Within LDA, ordered Mg0.5Zn0.5S0.75Te0.25 in Amm2 is found to have a cell volume V of 362.9 Å³, a number of atoms in the cell of 16 and a volume per atom of 22.68 Å³.
ReCr3N in P4/mmm was studied in r2SCAN, where its cell volume V equals 171.9 Å³ and its number of formula units Z equals 3.
Tm2Te4O11 in C2/c was studied in r2SCANh, where its cell volume V (Z = 4) equals 954.7 Å³ and its volume per atom equals 14.04 Å³.
lithium bismuthide in Fm-3m was studied in HSE06+D3, where its cell volume V (16 atoms) equals 264.5 Å³.
Within rMS-RPBEl, AlCuNiTi in F-43m is found to have a cell volume V of 209.0 Å³ and a number of formula units Z of 4.
Within r2SCAN, FeVB3 in Cmcm is found to have a cell volume V of 156.6 Å³, a number of atoms in the cell of 20 and a volume per atom of 7.830 Å³.
NbW3 in Immm was studied in HSE06, where its cell volume V (Z = 2) equals 129.7 Å³ and its volume per atom equals 16.22 Å³.
Within r2SCAN, Zn3Ca3S4Te2 in P3m1 is found to have a cell volume V (Z = 1) of 333.4 Å³.